First-principles data

V$_4$ZnSi$_3$ in C2/m by DFT (r2SCAN) → ρ$_{calc}$ 5.58 g/cm3, E$_{compound}$ − E$_{competing}$ phases 66 meV per atom, cohesive energy 4.72 eV atom⁻¹, density of states at the Fermi energy 0.56 per eV per atom
Cu6S5Se in C222 by DFT (r2SCAN) → ρ$_{calc}$ 4.857 g/cm3, mean nearest-neighbor separation 2.244 Å, unit-cell parameter a 5.248 Å, lattice constant b 15.38 Å, cell parameter along the c axis 5.256 Å, average of the 4 shortest interatomic distances from the Cu site 2.257 Å
Y$_2$Ge in P$\bar{6}$2m by r2SCAN+rVV10 → ρ$_{calc}$ 5.42 g/cm3, E$_{compound}$ − E$_{competing}$ phases 41 meV per atom, cohesive energy 5.06 eV atom⁻¹, density of states at the Fermi energy 0.33 per eV per atom
K3TeF7 in P4/mbm by r2SCAN+rVV10 → ρ$_{calc}$ 3.35 g/cm3, E$_{compound}$ − E$_{competing}$ phases 104 meV per atom, cohesive energy 3.69 eV atom⁻¹
B1 AgF by DFT (r2SCAN) → ρ$_{calc}$ 7.07 g/cm3, E$_{compound}$ − E$_{competing}$ phases 20 meV per atom, cohesive energy 3.01 eV atom⁻¹ [measured: density 7.076 g/cm³ (rock salt (B1)), cohesive energy 135.5 kcal/mol (NaCl type)]
amorphous Ta61Ge39 oxide by r2SCAN+rVV10 (remark: a learned potential made the glass) → density d 6.08 g/cm3
Mo$_9$Ge in P$\bar{1}$ by DFT (r2SCAN) → ρ$_{calc}$ 10.05 g/cm3, E$_{compound}$ − E$_{competing}$ phases 60 meV per atom, density of states at the Fermi energy 0.52 per eV per atom
Te$_2$AsPSe in C2/m by r2SCAN+D3(BJ) → ρ$_{calc}$ 5.744 g/cm3, mean nearest-neighbor separation 2.712 Å, unit-cell parameter a 19.60 Å, lattice constant b 3.878 Å, cell parameter along the c axis 6.737 Å, ∠(a, c) of the conventional cell 96.56 deg
B1 CaO by DFT (r2SCAN) → ρ$_{calc}$ 3.39 g/cm3, E$_{compound}$ − E$_{competing}$ phases -968 meV per atom, cohesive energy 5.68 eV atom⁻¹ [measured: density 3.35 g/cm³ (theoretical density), cohesive energy 254 kcal/mol, or 5.51 eV per atom]
Sc3MnC3 in Cmcm by DFT (r2SCAN) → ρ$_{calc}$ 4.06 g/cm3, E$_{compound}$ − E$_{competing}$ phases 28 meV per atom, cohesive energy 5.96 eV atom⁻¹, density of states at the Fermi energy 0.56 per eV per atom
CrFe$_3$ in Pm$\bar{3}$m by DFT (PBEsol) (remark: doubtful) → ρ$_{calc}$ 8.771 g/cm3, mean nearest-neighbor separation 2.449 Å, unit-cell parameter a 3.464 Å, average of the 12 shortest interatomic distances from the Fe site 2.449 Å
Fe$_3$Co$_4$Ga in P4/mmm by DFT (r2SCAN) → ρ$_{calc}$ 8.56 g/cm3, E$_{compound}$ − E$_{competing}$ phases 0 meV per atom, cohesive energy 4.71 eV atom⁻¹, density of states at the Fermi energy 0.17 per eV per atom
glassy Cu$_{57}$Y$_{43}$ by DFT (r2SCAN) (remark: a learned potential made the glass) → density d 6.12 g/cm3
ZnPbP$_2$ in I$\bar{4}$2d by DFT (r2SCAN) → ρ$_{calc}$ 5.825 g/cm3, mean nearest-neighbor separation 2.439 Å, unit-cell parameter a 5.737 Å, cell parameter along the c axis 11.59 Å, average of the 4 shortest interatomic distances from the Pb site 2.618 Å
Rb$_3$AsTe$_3$ in C2/c by r2SCAN+rVV10 → ρ$_{calc}$ 4.23 g/cm3, E$_{compound}$ − E$_{competing}$ phases 10 meV per atom, cohesive energy 2.75 eV atom⁻¹
amorphous La49Hf31Al20 oxide by r2SCAN+rVV10 (remark: a learned potential made the glass) → density d 6.72 g/cm3
Cu$_3$CdMnAsO$_6$ in C2 by r2SCAN+U → ρ$_{calc}$ 5.85 g/cm3, E$_{compound}$ − E$_{competing}$ phases 49 meV per atom
SrLaInO$_4$ in Pnma by DFT (r2SCAN) → ρ$_{calc}$ 6.49 g/cm3, E$_{compound}$ − E$_{competing}$ phases 43 meV per atom, cohesive energy 5.60 eV atom⁻¹
Y2SeS2 in Pnma by DFT (r2SCAN) → ρ$_{calc}$ 4.69 g/cm3, E$_{compound}$ − E$_{competing}$ phases 36 meV per atom, cohesive energy 5.64 eV atom⁻¹
Ti$_5$N$_2$ in C2/c by DFT (r2SCAN) → ρ$_{calc}$ 4.83 g/cm3, E$_{compound}$ − E$_{competing}$ phases 30 meV per atom, cohesive energy 5.93 eV atom⁻¹, density of states at the Fermi energy 0.52 per eV per atom
Ti$_4$Cu$_2$O in Fd$\bar{3}$m by DFT (r2SCAN) → ρ$_{calc}$ 6.02 g/cm3, E$_{compound}$ − E$_{competing}$ phases -38 meV per atom, cohesive energy 5.15 eV atom⁻¹, density of states at the Fermi energy 0.56 per eV per atom
MgSn$_2$Zn$_4$O$_7$ in R3m by DFT (r2SCAN) → ρ$_{calc}$ 5.660 g/cm3, mean nearest-neighbor separation 2.010 Å, unit-cell parameter a 3.249 Å, cell parameter along the c axis 61.16 Å, average of the 4 shortest interatomic distances from the Sn site 2.311 Å
MnFeSe$_2$I in P2 by r2SCAN+rVV10 → ρ$_{calc}$ 5.05 g/cm3, E$_{compound}$ − E$_{competing}$ phases 44 meV per atom, cohesive energy 3.63 eV atom⁻¹
SnGe$_4$Pb in P3m1 by DFT (r2SCAN) → ρ$_{calc}$ 6.133 g/cm3, mean nearest-neighbor separation 2.572 Å, unit-cell parameter a 4.278 Å, cell parameter along the c axis 10.53 Å, average of the 4 shortest interatomic distances from the Pb site 2.686 Å